Task: estimate the DFT-PBE result for Na₂LiBiO₄ (sodium lithium bismuth oxide) (space group P6̄m2).
Answer: conventional cell volume 114.5 Å³, number of atoms in the cell 8 and volume per atom 14.31 Å³

Q: What does r2SCAN+rVV10 give for CH₈BLiN₂O (space group C2/c)?
A: The unit cell volume (112 atoms) is 954.2 Å³.

Task: estimate the vdW-DF2 result for intermetallic LaYMg₄Cd₂ (space group P4/mmm).
Answer: unit cell volume 202.9 Å³, number of atoms in the cell 8 and volume per atom 25.37 Å³

Q: What does DFT-r2SCAN give for Ge1 I2 Lu2 (space group R3̄m)?
A: The conventional cell volume (hexagonal axes) is 480.3 Å³, the number of formula units Z is 3 and the volume per atom is 32.02 Å³.

Task: estimate the DFT-r2SCAN result for Ru₂VSi (ruthenium vanadium silicide) (space group Fm3̄m).
Answer: cell volume (Z = 4) 205.1 Å³

Q: What does PBEsol0 give for ZnHfO3 (space group R-3)?
A: The cell volume (hexagonal axes) is 338.6 Å³, the number of atoms in the cell is 30 and the volume per atom is 11.29 Å³.

Q: What does DFT-PBE give for I1 In4 S1 Se2 (space group Cm)?
A: The cell volume V (16 atoms) is 514.6 Å³.

Q: What does DFT-PBE give for ordered CuIn₀.₅Ga₀.₅Se₂ (space group Fmm2)?
A: The conventional cell volume (32 atoms) is 769.1 Å³.

Q: What does DFT-r2SCAN give for hexagonal LaBr₃?
A: The unit cell volume (8 atoms) is 254.7 Å³ and the volume per atom is 31.84 Å³.

Task: estimate the DFT-PBEsol result for antifluorite Li₂Se.
Answer: unit cell volume (Z = 4) 210.3 Å³ and volume per atom 17.53 Å³

Q: What does PBE+D3(BJ) give for Hg₂ZnTe₃ (mercury zinc telluride) (space group P3m1)?
A: The unit cell volume (Z = 1) is 195.7 Å³.

Task: estimate the DFT-r2SCAN result for In2HfSe4 (space group P3m1).
Answer: cell volume 204.0 Å³, number of formula units Z 1 and volume per atom 29.15 Å³